DFT results

PET-OMAD-S (machine-learned potential) gives Ru4PbSi3 (space group R3, #146) a unit cell volume (hexagonal axes, 24 atoms) of 345.8 Å³.
r2SCAN gives Ti6TlInN2 (space group P4/mmm, #123) a unit cell volume of 147.5 Å³, a number of atoms in the cell of 10 and a volume per atom of 14.75 Å³.